Computed values

monoclinic Pb5TeO8 in P21/c by Meep, on r²SCAN with the gap of HSE06 => metalens zone efficiency at 532 nm 49.5 %